First-principles data

[Boltzmann equation in the hybrid HSE06, with Al's mass set to 45] ScAl(BO₃)₂ (R3̄), temperature: 300, grain: 20, mass of: Al, mass: 45.0: HSE06 mean phonon thermal conductivity κ_ph from the Boltzmann transport equation for 20 nm grains at room temperature with the mass of one atomic species altered = 7.37 W/m·K